Simulation summary

[LDA] SiSbTe3 (R-3): volume of the unit cell (hexagonal axes) = 924.2 Å³, number of formula units Z = 6, volume per atom = 30.81 Å³
[r²SCAN] Co3Pt3Cu (Cm): volume of the conventional unit cell (Z = 2) = 183.8 Å³, volume per atom = 13.13 Å³
[HSE06] AsCo4Ni4P3 (#107): unit cell volume = 266.1 Å³, number of formula units Z = 2
[PBEsol] STe8 (#5): conventional cell volume = 552.4 Å³, number of atoms in the cell = 18, volume per atom = 30.69 Å³
[HSE06] NaSnO(AsO4) (C2/c): conventional cell volume = 411.5 Å³, number of atoms in the cell = 32
[PET-OMAD-S (machine-learned potential)] cubic silver(I) oxide: volume of the unit cell (6 atoms) = 104.5 Å³
[PET-OMat-S+D3(BJ) (machine-learned potential)] K8LiNa3P4 (#44): cell volume = 910.2 Å³, number of formula units Z = 2
[r²SCAN] shandite-type Ni3S2Sn2 (#166): unit-cell volume (hexagonal axes) = 342.1 Å³, number of formula units Z = 3